{"compound": "NbZn2In", "space_group": "P4/mmm", "method": "MS-B86bl", "cell volume V (4 atoms) [Å³]": 67.16}
{"compound": "Ca8Mo15O29(TeO3)", "space_group": "P1", "method": "r2SCAN+U", "cell volume V [Å³]": 767.8, "number of formula units Z": 1}
{"compound": "TaReS2Se2", "space_group": "P3m1", "method": "DFT-LDA", "cell volume V [Å³]": 110.9, "number of atoms in the cell": 6, "volume per atom [Å³]": 18.48}
{"compound": "Y3Ni2Cu", "space_group": "P4/mmm", "method": "PET-OMat-S (machine-learned potential)", "cell volume V [Å³]": 118.8, "number of formula units Z": 1}
{"compound": "Ce2Lu2O7", "space_group": "P-4m2", "method": "r2SCAN meta-GGA", "cell volume V (11 atoms) [Å³]": 153.2, "volume per atom [Å³]": 13.93}
{"compound": "L10 NiPt", "method": "PET-OMat-S (machine-learned potential)", "cell volume V [Å³]": 26.63, "number of atoms in the cell": 2}
{"compound": "Mo3B2", "space_group": "P4/mbm", "method": "PET-MAD-S 1.6 (machine-learned potential)", "cell volume V (Z = 2) [Å³]": 114.3}
{"compound": "Ca3MgZn2N2Sb2", "space_group": "Pm", "method": "PET-OMat-S (machine-learned potential)", "cell volume V [Å³]": 208.9, "number of atoms in the cell": 10, "volume per atom [Å³]": 20.89}
{"compound": "CaLa5In4", "space_group": "P4/mmm", "method": "r2SCAN meta-GGA", "cell volume V (Z = 1) [Å³]": 328.8}
{"compound": "K2BaBe2F8", "space_group": "R-3m", "method": "r2SCAN meta-GGA", "cell volume V (hexagonal axes) [Å³]": 537.0, "number of formula units Z": 3, "volume per atom [Å³]": 13.77}
{"compound": "CaLi", "space_group": "Pm-3m", "method": "MS2", "cell volume V [Å³]": 62.64, "number of atoms in the cell": 2}
{"compound": "NaCl-type CsBr", "method": "r2SCAN meta-GGA", "cell volume V (Z = 4) [Å³]": 392.3}
{"compound": "CoNi3Si4", "space_group": "Pm", "method": "DFT (PBEsol)", "cell volume V (8 atoms) [Å³]": 93.51}
{"compound": "Ba3HSi5B7O24", "space_group": "P1", "method": "r2SCAN meta-GGA", "cell volume V [Å³]": 467.2, "number of formula units Z": 1, "volume per atom [Å³]": 11.68}
{"compound": "Sc5Pt4Li", "space_group": "P4/mmm", "method": "DFT (PBEsol)", "cell volume V (10 atoms) [Å³]": 177.8, "volume per atom [Å³]": 17.78}
{"compound": "SrMg2In4", "space_group": "I4/mmm", "method": "r2SCAN meta-GGA", "cell volume V [Å³]": 363.3, "number of atoms in the cell": 14}
{"compound": "Heusler MnCo2Sb", "space_group": "Fm-3m", "method": "PET-OMat-S (machine-learned potential)", "cell volume V (16 atoms) [Å³]": 216.6}
{"compound": "Ba3V2O8", "space_group": "R-3m", "method": "r2SCAN+rVV10", "cell volume V (hexagonal axes, 39 atoms) [Å³]": 609.6}
{"compound": "Cs2Sb2Al2O7", "space_group": "P-3m1", "method": "PET-OMat-S (machine-learned potential)", "cell volume V (Z = 1) [Å³]": 267.5}
{"compound": "AgLi7O4", "space_group": "Cm", "method": "DFT (PBEsol)", "cell volume V [Å³]": 220.0, "number of atoms in the cell": 24}
{"compound": "SbAsTeSe2", "space_group": "Cm", "method": "r2SCAN+D3(BJ)", "cell volume V (20 atoms) [Å³]": 557.7, "volume per atom [Å³]": 27.88}
{"compound": "LaHf2Ir2", "space_group": "I4/mmm", "method": "r2SCAN meta-GGA", "cell volume V (10 atoms) [Å³]": 224.1}
{"compound": "Sn2InTaO6", "space_group": "P4/mmm", "method": "MACE-MPA-0 (machine-learned potential)", "cell volume V [Å³]": 141.3, "number of formula units Z": 1}
{"compound": "CuCd2GaSe4", "space_group": "I-42m", "method": "r2SCAN meta-GGA", "cell volume V [Å³]": 402.7, "number of atoms in the cell": 16, "volume per atom [Å³]": 25.17}
{"compound": "Mg4RhAu", "space_group": "P4/mmm", "method": "PET-OMAD-S (machine-learned potential)", "cell volume V (6 atoms) [Å³]": 104.8, "volume per atom [Å³]": 17.47}
{"compound": "NaCl-type MgSe", "method": "DFT (PBE)", "cell volume V (Z = 4) [Å³]": 166.7, "volume per atom [Å³]": 20.84}
{"compound": "Al2Ni", "space_group": "I4/mcm", "method": "r2SCAN meta-GGA", "cell volume V (12 atoms) [Å³]": 162.6, "volume per atom [Å³]": 13.55}
{"compound": "cubic Laves phase SrRh2", "method": "r2SCAN meta-GGA", "cell volume V [Å³]": 456.6, "number of atoms in the cell": 24, "volume per atom [Å³]": 19.03}
{"compound": "HfCu23Al8", "space_group": "Fm-3m", "method": "r2SCAN meta-GGA", "cell volume V [Å³]": 1601, "number of atoms in the cell": 128, "volume per atom [Å³]": 12.51}
{"compound": "Ga3PAs2", "space_group": "P3m1", "method": "DFT (PBEsol)", "cell volume V (6 atoms) [Å³]": 130.7, "volume per atom [Å³]": 21.78}
{"compound": "Nb5Mo", "space_group": "Cmmm", "method": "DFT (PBEsol)", "cell volume V [Å³]": 205.0, "number of atoms in the cell": 12}
{"compound": "MnCuGe", "space_group": "F-43m", "method": "DFT (PBE)", "cell volume V (12 atoms) [Å³]": 190.6}